Computed values

At the hybrid DFT (HSE06) level, an interstitial hydrogen atom in tetragonal BaZnAsF (P4/nmm) shows a (+/0) level relative to the valence band maximum of 0.99 eV and a (+/0) level's depth below the conduction band minimum of 0.01 eV.

When GaAs (F-43m) is measured, the band gap is 1.43 eV (bulk) and the density is 5.32 g/cm³ (semi-insulating). According to hybrid DFT (HSE06), wurtzite gallium arsenide (P6$_{3}$mc) has a calculated smallest valence-to-conduction band separation at the same k-point of 1.29 eV, a mass density of 5.24 g/cm3 and an energy relative to competing phases of 11 meV/atom.